Crystal	Method	Remark	κ at room temperature in the Allen-Feldman model [W/m·K]	Thermal diffusivity κ/(ρc) at room temperature [mm²/s]
amorphous Al92Si8 oxide	r2SCAN+rVV10	a learned potential made the glass; this method failed its lab check; its conductivities tend to be low	1.55	0.622